HSE06 gives CuZnTeI (I2₁2₁2₁) a unit-cell volume of 465.6 Å³ and a number of formula units Z of 4. PBE predicts that NiPdSi₂ (Pmn2₁) has a unit-cell volume (Z = 2) of 109.7 Å³ and a volume per atom of 13.71 Å³. r2SCAN gives TiFeIr₆ (P4/mmm) a unit-cell volume (8 atoms) of 112.5 Å³. B3LYP gives langasite-type Sr₃Ga₃TaSi₂O₁₄ a unit-cell volume of 313.5 Å³ and a number of atoms in the cell of 23.